Calculated properties

## tetragonal Zn$_{2}$ZrHf (space group No. 99)
r²SCAN results
volume of the conventional unit cell (4 atoms): 73.31 Å³